Calculated properties

According to r²SCAN, Pb5ZnSeTe5 (space group P3m1) has a ΔH_f of -0.47 eV atom⁻¹.